## antimony(III) phosphate (P21/m)
HSE results
ε_∞: 3.40
refractive index: 1.84
birefringence δ: 0.156
below-bandgap Fresnel reflectance: 0.088
electronic contribution to the polarizability: 8.56 Å³ per formula unit

## wurtzite-derived cadmium germanium nitride
HSE results
n-type Fermi surface complexity factor N_v*K* from HSE06: 1
HSE06 electron effective mass along the lightest direction: 0.19 mₑ
m_e* (HSE06, heaviest direction): 0.20 mₑ
assured N_v*K* for electrons (HSE06): 1
assured conduction-band density of states effective mass at the HSE06 level: 0.19 mₑ
minimum direct CB1–CB2 splitting near the CBM (HSE06, up to 5 eV): 3.02 eV

## BiBaK (P63/mmc)
r2SCAN+rVV10 results
in-plane (ab) hole effective mass: 0.39 mₑ
m_h* (∥ c): 0.074 mₑ

## In4CuIr (I4/mcm)
r²SCAN results
maximum ρλ over the transport axes: 17.0 ×10⁻¹⁶ Ω m²